## tetragonal InPd2La2 in P4/mbm
DFT-r2SCAN results
mean Bader charge (La): 1.43 e
mean Bader charge (Pd): -1.18 e
mean Bader charge (In): -0.51 e